Rh3TaLi4O8 (space group R-3m) was studied in PBEsol, where its conventional cell volume (hexagonal axes) equals 462.2 Å³ and its number of formula units Z equals 3.
Within PET-OMAD-S (machine-learned potential), Pt8PdCu2 (space group C2/m) is found to have a conventional cell volume of 315.6 Å³, a number of atoms in the cell of 22 and a volume per atom of 14.35 Å³.
Cs (space group Im-3m) was studied in r2SCAN, where its conventional cell volume equals 244.9 Å³ and its number of atoms in the cell equals 2.
Fe2O3CF4 (space group P2_1/c) was studied in r2SCAN+U+rVV10, where its conventional cell volume equals 267.4 Å³ and its number of atoms in the cell equals 20.
Within HSE06, Pt3IrNb4Ca2 (space group Amm2) (remark: doubtful: it relaxed to a cell whose proportions differ from the given one's by over 8%) is found to have a conventional cell volume (20 atoms) of 419.8 Å³.
Within r2SCAN, AlCoFe6 (space group P4/mmm) is found to have a conventional cell volume (8 atoms) of 94.80 Å³ and a volume per atom of 11.85 Å³.
cesium hexafluoroiodate(V) (space group R-3) was studied in HSE06, where its conventional cell volume (hexagonal axes) equals 486.9 Å³, its number of formula units Z equals 3 and its volume per atom equals 20.29 Å³.
Within r2SCAN, AgCu2GaS4 (space group I-42m) is found to have a conventional cell volume (Z = 2) of 307.8 Å³ and a volume per atom of 19.24 Å³.
HfMgN2 (space group P3m1) was studied in r2SCAN, where its conventional cell volume (Z = 1) equals 49.68 Å³.
Within r2SCAN+rVV10, BiRb6Sb (space group P-6m2) is found to have a conventional cell volume of 392.5 Å³ and a number of formula units Z of 1.
rubidium tetrachloroplatinate (space group P4/mmm) was studied in PBEsol, where its conventional cell volume (Z = 1) equals 225.0 Å³.
Within PBE, Na9N3I8 (space group Immm) is found to have a conventional cell volume (Z = 2) of 1254 Å³ and a volume per atom of 31.35 Å³.
PtWS2Se2 (space group Cm) was studied in rev-vdW-DF2, where its conventional cell volume (Z = 2) equals 240.3 Å³.
Co4Si3Ge5 (space group P-43m) was studied in LDA, where its conventional cell volume equals 161.8 Å³ and its number of formula units Z equals 1.
Within PBEsol, GaScO3 (space group R3c) is found to have a conventional cell volume (hexagonal axes) of 317.2 Å³ and a number of atoms in the cell of 30.
brucite-type H2FeO2 was studied in rVV10, where its conventional cell volume (5 atoms) equals 41.69 Å³.
Al6AgSr (space group P4/mmm) was studied in rMS-RPBEl, where its conventional cell volume (Z = 1) equals 169.0 Å³.
Within r2SCAN, Mg2PN3 (space group Cmc2_1) is found to have a conventional cell volume of 258.7 Å³ and a number of atoms in the cell of 24.
InPdCa2N (space group P4/mmm) was studied in PET-OMat-S (machine-learned potential), where its conventional cell volume (5 atoms) equals 101.3 Å³.
Cs3Cl2 (space group R-3m) was studied in r2SCAN+rVV10, where its conventional cell volume (hexagonal axes) equals 812.8 Å³, its number of formula units Z equals 3 and its volume per atom equals 54.19 Å³.
Within PBEsol, Zn2SeTe (space group R3m) is found to have a conventional cell volume (hexagonal axes, 12 atoms) of 301.8 Å³ and a volume per atom of 25.15 Å³.
BaCaMg2Si2 (space group P4/nmm) was studied in PBE, where its conventional cell volume equals 311.0 Å³ and its number of formula units Z equals 2.
YMgSiH (space group Pnma) was studied in r2SCAN+rVV10, where its conventional cell volume equals 263.2 Å³ and its number of atoms in the cell equals 16.
Within r2SCAN, Cu4PtHf (space group F-43m) is found to have a conventional cell volume of 317.7 Å³ and a number of atoms in the cell of 24.
Within PBEsol, Y7RbTe20 (space group Cmcm) is found to have a conventional cell volume of 3640 Å³ and a number of atoms in the cell of 112.
Within r2SCAN, Cu2CaSr (space group Amm2) is found to have a conventional cell volume of 207.7 Å³ and a number of formula units Z of 2.
Ni2FeC6N6 (space group P-31m) was studied in r2SCAN, where its conventional cell volume (Z = 1) equals 182.7 Å³.
Within PBE, ZnNaGe (space group P4/nmm) is found to have a conventional cell volume of 125.5 Å³ and a number of atoms in the cell of 6.
Hg7S4Se3 (space group R3m) was studied in r2SCAN, where its conventional cell volume (hexagonal axes) equals 1161 Å³, its number of formula units Z equals 3 and its volume per atom equals 27.64 Å³.
L10 FeNi (space group P4/mmm) was studied in r2SCAN, where its conventional cell volume equals 22.24 Å³, its number of formula units Z equals 1 and its volume per atom equals 11.12 Å³.
Sr2ScSbO6 (space group C2/m) was studied in PBEsol, where its conventional cell volume (Z = 2) equals 259.8 Å³.
Ti6BC3 (space group Amm2) was studied in r2SCAN+rVV10+SOC, where its conventional cell volume equals 216.6 Å³ and its number of atoms in the cell equals 20.